First-principles data

[r²SCAN] Ag6CrSiO8 (I41/amd): CV at 50 K = 112 J/(mol K), CV at 100 K = 192 J/(mol K), CV at 200 K = 274 J/(mol K), CV at 298 K = 317 J/(mol K), CV at 600 K = 370 J/(mol K), CV at 1000 K = 387 J/(mol K)
[r²SCAN] Sc5Ti3N8 (R-3m): CV at 50 K = 13 J/(mol K), CV at 100 K = 78 J/(mol K), CV at 200 K = 218 J/(mol K), CV at 298 K = 294 J/(mol K), CV at 600 K = 368 J/(mol K), CV at 1000 K = 387 J/(mol K)
[r²SCAN+rVV10] Li2BaSiSe4 (I-42m): CV at 50 K = 63.2 J/(mol K), CV at 100 K = 117.6 J/(mol K), CV at 200 K = 164.8 J/(mol K), CV at 298 K = 181.6 J/(mol K), CV at 600 K = 194.4 J/(mol K), CV at 1000 K = 197.6 J/(mol K)
[r²SCAN] CsMgH3 (R-3m): CV at 50 K = 22.5 J/(mol K), CV at 100 K = 36.0 J/(mol K), CV at 200 K = 53.5 J/(mol K), CV at 298 K = 71.0 J/(mol K), CV at 600 K = 102.5 J/(mol K), CV at 1000 K = 115.5 J/(mol K)
[r²SCAN+rVV10] zinc beryllium telluride Zn3BeTe4 (P-43m): CV at 50 K = 73.6 J/(mol K), CV at 100 K = 132.8 J/(mol K), CV at 200 K = 173.6 J/(mol K), CV at 298 K = 186.4 J/(mol K), CV at 600 K = 196.0 J/(mol K), CV at 1000 K = 198.4 J/(mol K)
[r²SCAN] niobium sulfide Nb3S4 (P63/m): CV at 50 K = 25.9 J/(mol K), CV at 100 K = 74.2 J/(mol K), CV at 200 K = 132.3 J/(mol K), CV at 298 K = 153.3 J/(mol K), CV at 600 K = 168.7 J/(mol K), CV at 1000 K = 172.2 J/(mol K)
[r²SCAN+rVV10] Nb2PdSe2S4 (C2/m): CV at 50 K = 45.0 J/(mol K), CV at 100 K = 109.8 J/(mol K), CV at 200 K = 179.1 J/(mol K), CV at 298 K = 201.6 J/(mol K), CV at 600 K = 218.7 J/(mol K), CV at 1000 K = 222.3 J/(mol K)
[r²SCAN+rVV10] CuSeF (C2/m): CV at 50 K = 21.0 J/(mol K), CV at 100 K = 44.4 J/(mol K), CV at 200 K = 63.9 J/(mol K), CV at 298 K = 69.3 J/(mol K), CV at 600 K = 73.5 J/(mol K), CV at 1000 K = 74.4 J/(mol K)
[r²SCAN] Mg3Nb2O8 (C2/m): CV at 50 K = 22 J/(mol K), CV at 100 K = 83 J/(mol K), CV at 200 K = 185 J/(mol K), CV at 298 K = 238 J/(mol K), CV at 600 K = 296 J/(mol K), CV at 1000 K = 313 J/(mol K)
[r²SCAN] L21 Ni2MnIn: CV at 50 K = 25.6 J/(mol K), CV at 100 K = 63.2 J/(mol K), CV at 200 K = 88.0 J/(mol K), CV at 298 K = 94.0 J/(mol K), CV at 600 K = 98.4 J/(mol K), CV at 1000 K = 99.2 J/(mol K)
[r²SCAN] sodium barium palladium hydride NaBaPdH3 (P63/mmc): CV at 50 K = 41.4 J/(mol K), CV at 100 K = 67.8 J/(mol K), CV at 200 K = 94.8 J/(mol K), CV at 298 K = 108.6 J/(mol K), CV at 600 K = 129.6 J/(mol K), CV at 1000 K = 140.4 J/(mol K)
[r²SCAN] SrMgSn (Pnma): CV at 50 K = 30.9 J/(mol K), CV at 100 K = 55.5 J/(mol K), CV at 200 K = 68.7 J/(mol K), CV at 298 K = 72.0 J/(mol K), CV at 600 K = 74.1 J/(mol K), CV at 1000 K = 74.7 J/(mol K)
[r²SCAN+rVV10] K2Se2 (P-62m): CV at 50 K = 50.4 J/(mol K), CV at 100 K = 79.2 J/(mol K), CV at 200 K = 93.6 J/(mol K), CV at 298 K = 96.8 J/(mol K), CV at 600 K = 99.2 J/(mol K), CV at 1000 K = 99.6 J/(mol K)
[r²SCAN+rVV10] Bi4Se3S3 (Pmc21): CV at 50 K = 111 J/(mol K), CV at 100 K = 184 J/(mol K), CV at 200 K = 228 J/(mol K), CV at 298 K = 239 J/(mol K), CV at 600 K = 247 J/(mol K), CV at 1000 K = 249 J/(mol K)
[r²SCAN] CsCl-type LaHg (Pm-3m): CV at 50 K = 37.6 J/(mol K), CV at 100 K = 46.2 J/(mol K), CV at 200 K = 48.8 J/(mol K), CV at 298 K = 49.4 J/(mol K), CV at 600 K = 49.8 J/(mol K), CV at 1000 K = 49.8 J/(mol K)
[r²SCAN+rVV10] Ta2Sb2S7 (Imm2): CV at 50 K = 64 J/(mol K), CV at 100 K = 138 J/(mol K), CV at 200 K = 218 J/(mol K), CV at 298 K = 246 J/(mol K), CV at 600 K = 267 J/(mol K), CV at 1000 K = 272 J/(mol K)
[r²SCAN] chromium nickel boride Cr2NiB2 (Immm): CV at 50 K = 6.0 J/(mol K), CV at 100 K = 32.5 J/(mol K), CV at 200 K = 72.5 J/(mol K), CV at 298 K = 93.0 J/(mol K), CV at 600 K = 114.5 J/(mol K), CV at 1000 K = 121.0 J/(mol K)
[r²SCAN] La-Rh-In compound LaRhIn (P-62m): CV at 50 K = 42.0 J/(mol K), CV at 100 K = 63.3 J/(mol K), CV at 200 K = 71.7 J/(mol K), CV at 298 K = 73.2 J/(mol K), CV at 600 K = 74.4 J/(mol K), CV at 1000 K = 74.7 J/(mol K)
[r²SCAN] CuNO3 (R-3c): CV at 50 K = 21.5 J/(mol K), CV at 100 K = 47.5 J/(mol K), CV at 200 K = 71.0 J/(mol K), CV at 298 K = 84.5 J/(mol K), CV at 600 K = 107.0 J/(mol K), CV at 1000 K = 117.0 J/(mol K)
[r²SCAN] barium gallium aluminum oxide BaGaAlO4 (C2): CV at 50 K = 31.5 J/(mol K), CV at 100 K = 63.7 J/(mol K), CV at 200 K = 105.0 J/(mol K), CV at 298 K = 130.2 J/(mol K), CV at 600 K = 159.6 J/(mol K), CV at 1000 K = 168.7 J/(mol K)
[r²SCAN] Cd2Ta2O7 (Fd-3m): CV at 50 K = 57 J/(mol K), CV at 100 K = 113 J/(mol K), CV at 200 K = 184 J/(mol K), CV at 298 K = 219 J/(mol K), CV at 600 K = 256 J/(mol K), CV at 1000 K = 267 J/(mol K)
[r²SCAN] CuRhGeS4 (Imma): CV at 50 K = 25.9 J/(mol K), CV at 100 K = 74.9 J/(mol K), CV at 200 K = 133.0 J/(mol K), CV at 298 K = 153.3 J/(mol K), CV at 600 K = 168.7 J/(mol K), CV at 1000 K = 172.2 J/(mol K)
[r²SCAN] Li2MgBr4 (Cmmm): CV at 50 K = 65.1 J/(mol K), CV at 100 K = 121.1 J/(mol K), CV at 200 K = 156.8 J/(mol K), CV at 298 K = 165.9 J/(mol K), CV at 600 K = 172.2 J/(mol K), CV at 1000 K = 173.6 J/(mol K)
[r²SCAN] beta-V2N: CV at 50 K = 3.6 J/(mol K), CV at 100 K = 19.2 J/(mol K), CV at 200 K = 43.2 J/(mol K), CV at 298 K = 55.8 J/(mol K), CV at 600 K = 69.0 J/(mol K), CV at 1000 K = 72.6 J/(mol K)
[r²SCAN+U] strontium tungsten fluoride SrWF6 (P-1): CV at 50 K = 46.4 J/(mol K), CV at 100 K = 96.0 J/(mol K), CV at 200 K = 147.2 J/(mol K), CV at 298 K = 169.6 J/(mol K), CV at 600 K = 191.2 J/(mol K), CV at 1000 K = 196.0 J/(mol K)
[r²SCAN+U] magnesium nickel oxide MgNi2O4 (I41/a): CV at 50 K = 7.7 J/(mol K), CV at 100 K = 35.7 J/(mol K), CV at 200 K = 93.1 J/(mol K), CV at 298 K = 126.0 J/(mol K), CV at 600 K = 159.6 J/(mol K), CV at 1000 K = 168.7 J/(mol K)
[r²SCAN+rVV10] calcium antimonide Ca5Sb3 (P63/mcm): CV at 50 K = 79.2 J/(mol K), CV at 100 K = 146.4 J/(mol K), CV at 200 K = 183.2 J/(mol K), CV at 298 K = 192.0 J/(mol K), CV at 600 K = 197.6 J/(mol K), CV at 1000 K = 199.2 J/(mol K)
[r²SCAN+U+rVV10] CoTeO4 (P2/m): CV at 50 K = 16.2 J/(mol K), CV at 100 K = 40.2 J/(mol K), CV at 200 K = 84.0 J/(mol K), CV at 298 K = 110.4 J/(mol K), CV at 600 K = 137.4 J/(mol K), CV at 1000 K = 145.2 J/(mol K)
[r²SCAN] sodium iridium oxide Na4IrO4 (I4/m): CV at 50 K = 31.5 J/(mol K), CV at 100 K = 90.0 J/(mol K), CV at 200 K = 157.5 J/(mol K), CV at 298 K = 186.3 J/(mol K), CV at 600 K = 213.3 J/(mol K), CV at 1000 K = 220.5 J/(mol K)
[r²SCAN+rVV10] BaSrMgSbAs (Cmc21): CV at 50 K = 54.5 J/(mol K), CV at 100 K = 94.0 J/(mol K), CV at 200 K = 115.0 J/(mol K), CV at 298 K = 120.0 J/(mol K), CV at 600 K = 123.5 J/(mol K), CV at 1000 K = 124.5 J/(mol K)
[r²SCAN] yttrium aluminum carbide Y5Al3C4 (P4/mbm): CV at 50 K = 40 J/(mol K), CV at 100 K = 118 J/(mol K), CV at 200 K = 209 J/(mol K), CV at 298 K = 248 J/(mol K), CV at 600 K = 284 J/(mol K), CV at 1000 K = 294 J/(mol K)
[r²SCAN+rVV10] NbOF3 (Aem2): CV at 50 K = 19.5 J/(mol K), CV at 100 K = 50.0 J/(mol K), CV at 200 K = 83.0 J/(mol K), CV at 298 K = 99.0 J/(mol K), CV at 600 K = 116.5 J/(mol K), CV at 1000 K = 121.5 J/(mol K)